MgTe₂ in Pnnm
functional: PET-OMAD-S (machine-learned potential)
cell volume V (6 atoms): 177.1 Å³

KRb2Cu3P2 in R-3m
functional: LDA
volume of the unit cell (hexagonal axes, 24 atoms): 554.4 Å³
volume per atom: 23.10 Å³